DFT results

According to r2SCAN+rVV10, C₈H₆Br₂Cl₂CuN₄ [P2₁/c, #14] has an energy above hull of 286 meV/atom, a cohesive energy of 4.61 eV/atom and a density of 2.48 g/cm³. According to DFT-r2SCAN, NpMn2Si2 [I4/mmm] (remark: metallic, and in good metals electrons carry most of the heat) has a bulk over shear modulus of 1.12, a longitudinal sound speed of 4.89 km/s, a transverse sound speed of 3.12 km/s, a mean sound speed of 3.43 km/s, a Debye temperature of 398 K and a minimum lattice thermal conductivity of 0.94 W/(m K). At the DFT-r2SCAN level, Cu2HgGeSeS3 [Cm] shows a gap slope with pressure of 35.5 meV/GPa, a calculated gap slope with log volume of -2.58 eV, a calculated least direct gap slope with log volume of -2.35 eV and a hydrostatic bulk modulus of 72.6 GPa. At the DFT-r2SCAN level, Mo2Co3Ir3 [P-6m2] shows an absorption of a small sphere in water (400 to 700 nm) of 6.1 μm²/μm³ and an absorption of a small sphere in water (700 to 1350 nm) of 2.3 μm²/μm³. At the DFT-r2SCAN level, Nb₁₀Ge₇ [P3̄1m, #162] shows a reflectance (450 nm) of 48 %, a reflectance (550 nm) of 50 %, a reflectance (633 nm) of 54 % and a reflectance (650 nm) of 55 %. At the r2SCAN+rVV10 level, the 121Sb Mössbauer parameters of Y₃SbP [Pnma, #62] shows an isomer shift against InSb (Sb) of 1.82 mm/s, a quadrupole coupling (Sb) of 4.06 mm/s, a field gradient Vzz (Sb) of -9.25 ×10²¹ V/m² and a field gradient's asymmetry (Sb) of 0.50. At the r2SCAN+rVV10 level, CoAuTe₄ [P2/m, #10] shows a calculated band gap of 0.00 eV. According to r2SCAN with spin–orbit coupling, AgAuH2F8 [C2/m] has a valence spin splitting of 0.00 meV, a valence spin splitting coefficient α of 0.00 eV Å, a conduction spin splitting of 0.00 meV and a conduction spin splitting coefficient α of 0.00 eV Å.